1. dehydrated K-natrolite (K₂Al₂Si₃O₁₀): r2SCAN energy above hull 23 meV/atom, cohesive energy 6.03 eV/atom, density 2.51 g/cm³
2. BaCe2CuS5 (I4/mcm): r2SCAN energy above hull 0.0 meV/atom, cohesive energy 5.20 eV/atom, density 5.25 g/cm³